## Zr-Ir compound ZrIr (Pm3̄m)
AM05 results
cell volume V (2 atoms): 34.76 Å³
volume per atom: 17.38 Å³

## Eu2OsGa6Al2 (P4/mmm)
PBE+U results
unit cell volume: 221.8 Å³
number of formula units Z: 1
volume per atom: 20.16 Å³

## AuAlPt2F12 (P-1)
r2SCAN results
unit cell volume: 210.1 Å³
number of atoms in the cell: 16

## cesium thallium tantalum oxide (CsTl₂TaO₄) (Imm2)
r2SCAN results
volume of the unit cell: 381.4 Å³
number of formula units Z: 2

## ScGaN2 (C2/m)
PBE results
cell volume: 172.0 Å³
number of atoms in the cell: 16
volume per atom: 10.75 Å³

## Ni-Pt-Sn compound Ni₇PtSn₈ (P3̄m1)
HSE06 results
unit cell volume: 277.4 Å³
number of formula units Z: 1

## beryllium cadmium telluride (BeCd₃Te₄) (I4̄2m)
MS1 results
cell volume: 502.5 Å³
number of formula units Z: 2

## Pd-Co-Ni compound PdCoNi₄ (Pmmm)
EAM (force field) results
conventional cell volume: 70.40 Å³
number of formula units Z: 1
volume per atom: 11.73 Å³

## ScZr3Ru4 (R-3m)
PBEsol results
cell volume V (hexagonal axes): 399.3 Å³
number of atoms in the cell: 24

## Zn2CdAl2 (I4/mmm)
HISS results
volume of the conventional unit cell (10 atoms): 183.1 Å³

## Cs₂ZrBr₃Cl₃ (P1)
LDA results
volume of the unit cell: 264.5 Å³
number of atoms in the cell: 9
volume per atom: 29.39 Å³

## Ge₂Sb₂Se₂Te₃ (Cm)
PBEsol results
unit-cell volume (18 atoms): 508.5 Å³

## Mo-Ni compound Mo₂Ni (I4/mcm)
PBEsol results
conventional cell volume (12 atoms): 164.7 Å³
volume per atom: 13.72 Å³

## uranium rhodium germanide (U₂Rh₃Ge₅) (Cmc2₁)
r2SCAN results
unit-cell volume (Z = 4): 711.2 Å³

## BaPdNiAl (R3m)
HSE06 results
conventional cell volume (hexagonal axes, Z = 3): 271.2 Å³
volume per atom: 22.60 Å³

## hafnium cobalt nitride (Hf₂CoN) (Cmcm)
PET-OMat-S (machine-learned potential) results
cell volume V: 224.3 Å³
number of formula units Z: 4

## ordered Mg₀.₂₅Cd₀.₇₅S (P3m1)
HSE06 results
volume of the conventional unit cell: 198.4 Å³
number of atoms in the cell: 8
volume per atom: 24.80 Å³

## Au3Sn2In (P-6m2)
AM05 results
remark: doubtful: it relaxed to a cell whose proportions differ from the given one's by over 8%
conventional cell volume: 128.3 Å³
number of formula units Z: 1

## radium tin selenide (Ra₄SnSe₂) (I4₁/amd)
r2SCAN results
conventional cell volume (28 atoms): 1309 Å³
volume per atom: 46.76 Å³

## HgI (I4/mmm)
r2SCAN+rVV10 results
volume of the conventional unit cell: 284.3 Å³
number of atoms in the cell: 8
volume per atom: 35.54 Å³

## Co-Pd compound Co₃Pd₅ (P4/mmm)
MEAM (force field) results
cell volume: 107.0 Å³
number of formula units Z: 1

## CaGa2SnO6 (R-3)
HSE06 results
unit cell volume (hexagonal axes, 30 atoms): 389.7 Å³

## barium hafnium niobium oxide (Ba₂HfNbO₆) (P4/mmm)
PBEsol results
conventional cell volume: 140.1 Å³
number of formula units Z: 1
volume per atom: 14.01 Å³

## DyNiSi2 (Cmcm)
r2SCAN results
unit cell volume: 256.5 Å³
number of atoms in the cell: 16

## Cd-Al compound CdAl₄ (R3̄m)
SevenNet-l3i5 (machine-learned potential) results
cell volume V (hexagonal axes): 275.3 Å³
number of atoms in the cell: 15

## ZrTi2N (Cmmm)
r2SCAN results
unit-cell volume (Z = 2): 121.1 Å³

## Nb-V-Zn compound Nb₃V₂Zn (Cmmm)
r2SCAN results
volume of the unit cell (12 atoms): 189.1 Å³
volume per atom: 15.76 Å³

## Ba₃Yb₂O₅Te (P4/mmm)
r2SCAN results
volume of the unit cell (11 atoms): 225.8 Å³

## ZnBe₈(SeO₅)(SeO₄)₈ (P1)
HSE06 results
conventional cell volume: 762.8 Å³
number of formula units Z: 1
volume per atom: 13.87 Å³

## Sr-Au-Al compound Sr₂AuAl (Amm2)
HSEsol results
unit cell volume: 249.9 Å³
number of formula units Z: 2

## Ti2Pt2SnSi (P-4m2)
LDA results
unit cell volume (6 atoms): 105.6 Å³

## Ba6Sr4V6O25 (P3)
r2SCAN results
cell volume V: 703.1 Å³
number of atoms in the cell: 41